DFT results

[r2SCAN] MAX-phase Ta₂GaC: unit cell volume (Z = 2) = 113.3 Å³
[PET-MAD-S 1.6 (machine-learned potential)] GaBPSb (P3m1): unit-cell volume = 76.65 Å³, number of formula units Z = 1, volume per atom = 19.16 Å³
[PBEsol] Sn3SSeTe (P3m1): volume of the unit cell (Z = 1) = 161.2 Å³, volume per atom = 26.87 Å³
[PBE] TbMnHg₃ (Pm3̄m): volume of the conventional unit cell (Z = 3) = 339.9 Å³, volume per atom = 22.66 Å³
[MACE-MPA-0 (machine-learned potential)] orthorhombic Mo₂C: unit cell volume (Z = 4) = 148.7 Å³
[PBEsol] Zn₁₂SeSTe₁₀ (P1): volume of the conventional unit cell (24 atoms) = 639.3 Å³, volume per atom = 26.64 Å³
[HSE06] MoIr (P4/mmm): unit cell volume (Z = 1) = 29.02 Å³, volume per atom = 14.51 Å³
[PBEsol] ZrTi5N8 (Cmmm): volume of the unit cell = 295.0 Å³, number of formula units Z = 2
[r²SCAN+rVV10] BaMg₂PdH₈ (P3̄m1): volume of the unit cell (Z = 1) = 130.8 Å³
[HSE06] CoNiGe₂ (Pmc2₁): volume of the unit cell (8 atoms) = 103.3 Å³, volume per atom = 12.92 Å³
[r²SCAN+D4] Cs₄Ge(P₂Se₆)₂ (Pca2₁): unit cell volume = 2741 Å³, number of formula units Z = 4
[r2SCAN] Co5Al3 (P4/mmm): unit cell volume (8 atoms) = 91.12 Å³
[r²SCAN+D3(BJ)] NbOBr₂ (C2): cell volume (Z = 4) = 366.1 Å³, volume per atom = 22.88 Å³
[LDA] Sn5GeSi4 (Imm2): volume of the unit cell = 527.8 Å³, number of formula units Z = 2, volume per atom = 26.39 Å³
[PBE] RbNbS₂ (P6₃/mmc): unit cell volume = 171.8 Å³, number of formula units Z = 2, volume per atom = 21.47 Å³
[SevenNet-0 (machine-learned potential)] CsZnH₃ (Pm3̄m): unit-cell volume = 69.00 Å³, number of formula units Z = 1
[r2SCAN] Hf₃Pd₇ (C2/m): unit cell volume (20 atoms) = 325.6 Å³, volume per atom = 16.28 Å³
[r2SCAN] KLiFe₂O₄ (R3): unit cell volume (hexagonal axes) = 360.0 Å³, number of formula units Z = 3, volume per atom = 15.00 Å³
[r²SCAN+U] BaCeCl5 (C2/c): unit cell volume = 766.6 Å³, number of atoms in the cell = 28
[r2SCAN] AgBS₂ (I4̄2d): unit cell volume = 258.2 Å³, number of formula units Z = 4
[PBEsol] CuZrN₂ (P3m1): unit-cell volume (Z = 1) = 46.69 Å³
[PBEsol] Hg₂Cd₃S₃Te₂ (R3m): cell volume V (hexagonal axes) = 854.3 Å³, number of formula units Z = 3
[r2SCAN] Cu₃GeSe₃S (Cm): conventional cell volume (Z = 2) = 323.8 Å³
[PBE+U] K4Mn3O6 (P-1): volume of the unit cell = 248.2 Å³, number of formula units Z = 1